Q: What does r²SCAN+rVV10 with HSE06 band edges give for a Mg vacancy (VMg) in trigonal Ba1 Mg2 P2 (space group P-3m1)?
A: The unpaired electrons (charge -1) is 1 and the unpaired electrons (charge -2) is 0.00.